RuRh8 (No. 139), Ru-99 Mossbauer data by DFT-r2SCAN => isomer shift against Ru metal (Ru) -0.04 mm/s, quadrupole coupling (Ru) -0.02 mm/s, field gradient Vzz (Ru) -0.27 ×10²¹ V/m², field gradient's asymmetry (Ru) 0.00
CuRuF5 (No. 44), Ru-99 Mossbauer data by DFT-r2SCAN => isomer shift against Ru metal (Ru) -0.63 mm/s, quadrupole coupling (Ru) -0.87 mm/s, field gradient Vzz (Ru) -11.3 ×10²¹ V/m², field gradient's asymmetry (Ru) 0.54
Mg3RuRh2In3 (No. 189), Ru-99 Mossbauer data by DFT-r2SCAN => isomer shift against Ru metal (Ru) -0.53 mm/s, quadrupole coupling (Ru) -0.38 mm/s, field gradient Vzz (Ru) -4.94 ×10²¹ V/m², field gradient's asymmetry (Ru) 0.00
La2RuGe (P21/m), 99Ru Mössbauer spectrum by DFT-r2SCAN => isomer shift against Ru metal (Ru) -0.12 mm/s, quadrupole coupling (Ru) -0.80 mm/s, field gradient Vzz (Ru) -10.3 ×10²¹ V/m², field gradient's asymmetry (Ru) 0.68
Sc6RuIn2 (No. 189), Ru-99 Mossbauer data by DFT-r2SCAN => isomer shift against Ru metal (Ru) 0.23 mm/s, quadrupole coupling (Ru) 0.87 mm/s, field gradient Vzz (Ru) 11.2 ×10²¹ V/m², field gradient's asymmetry (Ru) 0.00